Q: What does PBEsol+DMFT give for Ni4Pd3Pt in I4/mmm, no. 139?
A: The electronic specific heat coefficient C_el/T is 87.44 mJ/(mol K²).

Task: estimate the r2SCAN+rVV10 result for FeRb3S3 in P21/c, no. 14.
Answer: lattice vibrational entropy at 50 K 52.5 J/(mol K), lattice vibrational entropy at 100 K 121.1 J/(mol K), lattice vibrational entropy at 200 K 218.4 J/(mol K), lattice vibrational entropy at 298 K 282.8 J/(mol K), lattice vibrational entropy at 600 K 401.1 J/(mol K) and lattice vibrational entropy at 1000 K 489.3 J/(mol K)

Task: estimate the r2SCAN meta-GGA result for BiPt3O8 in P63mc.
Answer: lattice vibrational entropy at 50 K 24 J/(mol K), lattice vibrational entropy at 100 K 65 J/(mol K), lattice vibrational entropy at 200 K 150 J/(mol K), lattice vibrational entropy at 298 K 229 J/(mol K), lattice vibrational entropy at 600 K 406 J/(mol K) and lattice vibrational entropy at 1000 K 551 J/(mol K)

Task: estimate the r2SCAN+rVV10 result for PdIrSb6 in C2/m, no. 12.
Answer: energy above the convex hull 42 meV/atom, energy of cohesion 3.89 eV/atom, DOS(E_F) 0.41 per eV per atom, γ_band 7.84 mJ/(mol K²), calculated density 8.29 g cm⁻³ and formation energy per atom including spin-orbit coupling -0.277 eV/atom

Q: What does r2SCAN+rVV10 give for γ-GaSe in R3m, no. 160?
A: The lattice vibrational entropy at 50 K is 9.0 J/(mol K), the lattice vibrational entropy at 100 K is 25.2 J/(mol K), the lattice vibrational entropy at 200 K is 52.0 J/(mol K), the lattice vibrational entropy at 298 K is 70.2 J/(mol K), the lattice vibrational entropy at 600 K is 103.8 J/(mol K) and the lattice vibrational entropy at 1000 K is 129.0 J/(mol K).
Experimentally, GaSe (phase not stated) has a standard entropy of 16.8 cal/(mol K) (298 K).

Q: What does PBEsol+DMFT give for Ni4PtPd4Co4 in I4/m, no. 87?
A: The electronic specific heat coefficient C_el/T is 412.8 mJ/(mol K²).

Task: estimate the r2SCAN meta-GGA result for GaZnSrGe2 in I-4m2, no. 119.
Answer: energy above the convex hull 74 meV/atom, energy of cohesion 3.12 eV/atom, DOS(E_F) 0.24 per eV per atom, γ_band 2.90 mJ/(mol K²) and calculated density 5.75 g cm⁻³

Q: What does r2SCAN meta-GGA give for Ga3CuLa2 in Fmmm, no. 69?
A: The energy above the convex hull is 23 meV/atom, the energy of cohesion is 4.02 eV/atom, the DOS(E_F) is 0.74 per eV per atom, the γ_band is 10.50 mJ/(mol K²) and the calculated density is 6.56 g cm⁻³.

Q: What does r2SCAN meta-GGA give for YNaP2O7 in P21, no. 4?
A: The lattice vibrational entropy at 50 K is 18 J/(mol K), the lattice vibrational entropy at 100 K is 58 J/(mol K), the lattice vibrational entropy at 200 K is 139 J/(mol K), the lattice vibrational entropy at 298 K is 205 J/(mol K), the lattice vibrational entropy at 600 K is 353 J/(mol K) and the lattice vibrational entropy at 1000 K is 481 J/(mol K).

Q: What does PBEsol+DMFT give for 1T-VS2 in P-3m1?
A: The electronic specific heat coefficient C_el/T is 7.521 mJ/(mol K²).

Q: What does r2SCAN meta-GGA give for BiAuZr6 in Pm-3, no. 200?
A: The energy above the convex hull is 18 meV/atom, the energy of cohesion is 5.31 eV/atom, the DOS(E_F) is 0.62 per eV per atom, the γ_band is 11.60 mJ/(mol K²), the calculated density is 9.03 g cm⁻³ and the formation energy per atom including spin-orbit coupling is -0.329 eV/atom.

Task: estimate the PBEsol+DMFT result for Hf3TiMn3Ir in Pmmm.
Answer: electronic specific heat coefficient C_el/T 26.552 mJ/(mol K²)

Task: estimate the PET-MAD, harmonic, at constant volume, on a structure that the potential relaxed and DFT didn't result for Sc2Ca2O5 in Cmcm, no. 63.
Answer: harmonic vibrational heat capacity at T = 298 K using a machine-learning force field (MLFF) 179.1 J/(mol K)

Q: What does r2SCAN meta-GGA give for Zn3Au in Pm-3n, no. 223?
A: The energy above the convex hull is 0.0 meV/atom, the energy of cohesion is 2.14 eV/atom, the DOS(E_F) is 0.25 per eV per atom, the γ_band is 2.32 mJ/(mol K²), the calculated density is 10.79 g cm⁻³ and the formation energy per atom including spin-orbit coupling is -0.197 eV/atom.
Experiment gives it a formation enthalpy of -93.8 kJ/mol (298 K).

Task: estimate the r2SCAN meta-GGA result for Co5V3Ti4 in Amm2, no. 38.
Answer: energy above the convex hull 103 meV/atom, energy of cohesion 4.92 eV/atom, DOS(E_F) 0.94 per eV per atom, γ_band 26.6 mJ/(mol K²) and calculated density 6.86 g cm⁻³

Task: estimate the PBEsol+DMFT at 600 K with a fixed double counting result for GaNb4C2 in P63/mmc, no. 194 (double counting: fixed, bands: pbesol, kelvin: 600).
Answer: DMFT magnetic-ion character of the band-edge states (lesser of the two edge values, 0 if there is no gap or a broad band defines it) 0.00 % and electronic heat capacity coefficient by DMFT 5.971 mJ/(mol K²)